Calculated properties

rutile-type tungsten dioxide by GGA-PBEsol => cell volume V 65.44 Å³, number of atoms in the cell 6, volume per atom 10.91 Å³
Zr<sub>3</sub>S<sub>4</sub>Te<sub>2</sub> (P3m1) by DFT-LDA => unit cell volume (Z = 1) 210.3 Å³
TiSe (P-6m2) by HSE => volume of the unit cell 33.36 Å³, number of atoms in the cell 2
Hg<sub>2</sub>Ag<sub>4</sub>Si<sub>2</sub>Te<sub>5</sub>Se<sub>3</sub> (P1) by GGA-PBEsol => cell volume V 450.9 Å³, number of formula units Z 1, volume per atom 28.18 Å³
MgHg3STe3 (R3m) by r²SCAN => conventional cell volume (hexagonal axes) 784.0 Å³, number of atoms in the cell 24
AlInP<sub>2</sub> (P-4m2) by MS2 => cell volume 183.1 Å³, number of atoms in the cell 8
tetragonal PdO (P42/mmc) by SCAN => volume of the conventional unit cell 49.65 Å³, number of formula units Z 2, volume per atom 12.41 Å³
Sc2S (P-3m1) by SevenNet-l3i5 (machine-learned potential) => cell volume V 62.86 Å³, number of formula units Z 1, volume per atom 20.95 Å³
GaIn<sub>3</sub>As<sub>4</sub> (R3m) by GGA-PBEsol => conventional cell volume (hexagonal axes, 24 atoms) 643.6 Å³, volume per atom 26.82 Å³
NiCoSrBaO<sub>5</sub> (Pmmm) by PET-OMat-S (machine-learned potential) => cell volume (Z = 1) 121.5 Å³
AlAuSe<sub>2</sub> (Cc) by r²SCAN => unit cell volume 394.4 Å³, number of formula units Z 4, volume per atom 24.65 Å³
In3Ga3AlSb7 (R3m) by r²SCAN+D3(BJ)-ATM => unit-cell volume (hexagonal axes) 1312 Å³, number of atoms in the cell 42
LaRhNiP2 (I-4m2) by MACE-MPA-0 (machine-learned potential) => unit cell volume (10 atoms) 161.2 Å³
Hg<sub>2</sub>CuBS<sub>4</sub> (I-4) by r²SCAN => cell volume 307.5 Å³, number of formula units Z 2
La<sub>4</sub>GeAsTe<sub>2</sub> (P2/m) by r²SCAN => unit-cell volume 259.5 Å³, number of formula units Z 1, volume per atom 32.44 Å³
AgSc<sub>2</sub>Cd (P4/mmm) by WC => unit cell volume (4 atoms) 80.04 Å³
MgBaLi<sub>2</sub> (Fm-3m) by r²SCAN => unit cell volume (16 atoms) 513.1 Å³
Cd<sub>4</sub>Rb<sub>3</sub>CsO<sub>2</sub>Te<sub>4</sub> (P1) by GGA-PBEsol => cell volume (14 atoms) 429.7 Å³, volume per atom 30.69 Å³
ScBN<sub>2</sub> (P3m1) by DFT-LDA => volume of the conventional unit cell (8 atoms) 71.06 Å³
CuRhCs<sub>4</sub>C<sub>4</sub> (P-3m1) by GGA-PBE => volume of the conventional unit cell (Z = 1) 293.0 Å³
InHfPd<sub>2</sub> (Fm-3m) by B3LYP => volume of the conventional unit cell 293.3 Å³, number of atoms in the cell 16
LaCuO3 (R-3c) by GGA-PBEsol => unit-cell volume (hexagonal axes) 338.9 Å³, number of atoms in the cell 30
Cr<sub>3</sub>Ta<sub>3</sub>BP<sub>2</sub> (P-62m) by r²SCAN => unit cell volume 112.8 Å³, number of formula units Z 1
Mg3Pt4In8 (Pm-3m) by r²SCAN+rVV10 => cell volume V (15 atoms) 288.0 Å³
Cu<sub>3</sub>Ni (Pm-3m) by r²SCAN => unit cell volume 44.53 Å³, number of formula units Z 1
Zn<sub>2</sub>MgN<sub>2</sub> (P-3m1) by r²SCAN+D3(BJ) => unit cell volume (5 atoms) 53.45 Å³
BaSn2 (P-3m1) by r²SCAN => volume of the unit cell 107.8 Å³, number of atoms in the cell 3
TaHf<sub>3</sub>N (Pm-3m) by vdW-DF => unit-cell volume 90.38 Å³, number of formula units Z 1
MgGeSe<sub>2</sub> (P-3m1) by CAM-B3LYP => unit cell volume 89.04 Å³, number of formula units Z 1
K<sub>3</sub>BS<sub>3</sub> (P2<sub>1</sub>/c) by HSE => conventional cell volume 769.7 Å³, number of formula units Z 4
HgAu<sub>2</sub>SiTe<sub>4</sub> (I-42m) by GGA-PBEsol => conventional cell volume (16 atoms) 484.1 Å³
PrB3O6 (C2/c) by r²SCAN => unit cell volume 412.8 Å³, number of formula units Z 4